Calculations on triclinic Bi1 Cd1 Na3 O5 (space group P1̄, triclinic) (compare: mixture) with RPBE against the same mixture yield an energy above the competing-phase mixture (RPBE) of 1 meV atom⁻¹. Calculations on tetragonal B2 C1 Ni2 Pa1 (space group I4/mmm, tetragonal) (compare: mixture) with RPBE against the same mixture yield an energy above the competing-phase mixture (RPBE) of -7 meV atom⁻¹. Calculations on rhombohedral Ba1 Cu8 Sc1 (space group R3m, rhombohedral) (compare: mixture) with RPBE against the same mixture yield an energy above the competing-phase mixture (RPBE) of 77 meV atom⁻¹.